DFT results

Formula  Symmetry  System  Functional  Remark  Total magnetic moment per atom [μB/atom]  observed
Al₃CuNd  I4mm  -  DFT-HSE06  -  0.62  -
gamma′-AlNi₃  -  +2.4% biaxial strain in the (110) plane  SOGGA  -  0.18  unstrained AlNi3 (Pm-3m): saturation moment per atom = 0.0563 μB (magnetization measurement)
AuO  P2₁/c  -  DFT-r2SCAN  -  0.00  -
As₄BCuSi₂  I4̄  -  DFT-r2SCAN  -  0.00  -
NaMnO4  P21/c  -  r2SCAN+rVV10  -  0.00  -
Cu₂FeInSe₄  I4̄2m  -  DFT-HSE06  -  0.62  -
Co₂CuTi₃  P4/mmm  -  DFT-r2SCAN  -  0.17  -
La₂N₅V₂  P1  -  DFT-r2SCAN  -  0.00  -
GaMn₂NiO₆  P1  -  r2SCANh  the magnetic order is undecided  0.50  -
GeMn₂  P6₃/mmc  +0.5% biaxial strain in the (0001) plane  r2SCAN+SOC  -  2.17  -
Br₈Cl₈I₃LiRb₄Sn₈Te  P1  -  HSEsol  -  0.00  -
Cl₆CsNaSb  P312  -  r2SCAN+rVV10  -  0.00  -
quadruple perovskite CaCu₃Fe₄O₁₂  Im3̄  -  r2SCAN+U  -  0.45  -
Mo₂Se₈VW  P3m1  -  rVV10  -  0.08  -
GaSc₂Zr  Pmma  -  DFT-r2SCAN  -  0.00  -
CoScZr  Cm  -  DFT-r2SCAN  -  0.00  -